At the HSE06 level, La3BiO6 (Cmcm) (temperature: 300) shows a phonon thermal conductivity along c at 300 K from Boltzmann transport calculations with the HSE06 hybrid functional of 5.36 W/mK.